C on O's site next to Ge on Zr's site in monoclinic ZrO2 in P21/c was studied in hybrid DFT (HSE06) (remark: the host may rearrange around C_O–Ge_Zr(+6); C_O–Ge_Zr(+6) may not be converged; shallow levels aren't counted), where its highest stable charge state q_max equals 6 e.
Within hybrid DFT (HSE06), the (C_{B} + C_{B}) complex in h-boron nitride in P6_3/mmc (remark: shallow levels aren't counted) is found to have a highest stable charge state q_max of 2 e and a lowest stable charge state of -1 e.
Within hybrid DFT (HSE06), the (Mg_{Ga} + Si_{Ga}) complex in β-gallium sesquioxide (remark: shallow levels aren't counted) is found to have a highest stable charge state q_max of 1 e and a lowest stable charge state of 0 e.